Simulation summary

Compound; System; Functional; Net spin moment (charge +1) [μB]; Net spin moment (charge 0) [μB]
beta-Ga2O3; zinc–zirconium complex (Zn_Ga–Zr_Ga); HSE06; 1; 0